Crystal, Space group, Method, Result
CmAsO3, "P21/m, no. 11", DFT (r2SCAN), arsenic 4p occupation number per atom 1.7; centre of gravity of the occupied As 4p states with respect to the top of the valence band -4.32 eV; oxygen 2p occupation number per atom 4.9; centre of gravity of the occupied O 2p states with respect to the top of the valence band -3.24 eV
Y2Cu2P3, "C2/m, no. 12", DFT (r2SCAN), ε2^inter(3 eV) 12; ε2^inter(5 eV) 9.3